When 75HfO2-25La2O3 glass (mol%) is calculated with r²SCAN+rVV10 (remark: a learned potential made the glass; this method failed its lab check; its conductivities tend to be low), the Allen-Feldman thermal conductivity (100 K) is 0.401 W/(m K), the Allen-Feldman thermal conductivity (150 K) is 0.537 W/(m K), the Allen-Feldman thermal conductivity (200 K) is 0.636 W/(m K), the Allen-Feldman thermal conductivity (250 K) is 0.704 W/(m K), the Allen-Feldman thermal conductivity (400 K) is 0.809 W/(m K) and the Allen-Feldman thermal conductivity (500 K) is 0.840 W/(m K).
We ran r²SCAN+rVV10 on cubic niobium nitride (100) with a cubic NdPt2(110) overlayer and found that its work of separation is 2.23 J/m², its shortest distance across is 2.20 Å and its contact potential is 0.77 eV.
We ran DFT (r2SCAN) on Sc3Pd2PtGa3 in P-62m and found that its mean interband ε2 from 800 to 2500 nm is 26.
When Ca3Y3MgTe8 in R-3m is calculated with r²SCAN+rVV10, the energy of formation is -1.65 eV/atom.
When chalcopyrite BeGeP2 is calculated with GW (G₀W₀@r²SCAN), the calculated least direct gap is 2.10 eV, the quasiparticle weight at valence top is 0.78, the quasiparticle weight at conduction bottom is 0.80, the calculated band gap with spin-orbit coupling is 1.78 eV and the calculated least direct gap with spin-orbit coupling is 2.08 eV.
When amorphous AlErO3 on GaN is calculated with r²SCAN with hybrid band edges (remark: a learned potential made the glass; this method failed a lab check: barrier for electrons; 4f levels left out), the electron barrier is 2.07 eV.
We ran HSE06 with spin–orbit coupling on MgTa2N4 in Cmcm and found that its undoped conductivity over relaxation time (a, 600 K) is 2.1e-05 ×10¹⁸ per Ω m s, its undoped conductivity over relaxation time (a, 900 K) is 0.0026 ×10¹⁸ per Ω m s, its undoped conductivity over relaxation time (b, 600 K) is 9.8e-06 ×10¹⁸ per Ω m s, its undoped conductivity over relaxation time (b, 900 K) is 0.0014 ×10¹⁸ per Ω m s, its undoped conductivity over relaxation time (c, 600 K) is 8.5e-06 ×10¹⁸ per Ω m s and its undoped conductivity over relaxation time (c, 900 K) is 0.00097 ×10¹⁸ per Ω m s.
We ran r²SCAN+U on Fe3Cr2Ti(PO4)6 in P1 and found that its mean Bader charge (Fe) is 2.05 e, its mean Bader charge (Cr) is 1.81 e, its mean Bader charge (Ti) is 2.48 e, its mean Bader charge (P) is 3.90 e and its mean Bader charge (O) is -1.49 e.